Simulation summary

Q: What does r²SCAN give for YCrOSe2 (C2/m, no. 12)?
A: The logarithmic derivative of the magnetic moment with respect to volume is 0.39 and the bulk modulus of elasticity is 100 GPa.

Q: What does r²SCAN+rVV10 with HSE06 band edges give for a fluorine-for-selenium substitution (F_Se) in Ba2SiSe4 (P2_1/m, no. 11) (site 4f at 0.01 0.51 0.28, in the growth that favours it most)?
A: The formation energy E_f of the defect with charge +1 for a Fermi level at the top of the valence band is -0.75 eV and the formation energy E_f of the defect with charge -1 for a Fermi level at the top of the valence band is 3.62 eV.

Task: estimate the HSE06 result for rock-salt lead selenide.
Answer: long-wavelength transverse optical (TO) phonon frequency 28.5 1/cm
Measurements on PbSe (Fm-3m) find a zone-centre TO phonon of 5.4 meV (far-infrared reflection).

Q: What does r²SCAN+rVV10 give for amorphous Al61Zr25Ti14 oxide (remark: a learned potential made the glass)?
A: The harmonic specific heat at 500 K is 0.787 J/(g K) and the harmonic specific heat at 600 K is 0.823 J/(g K).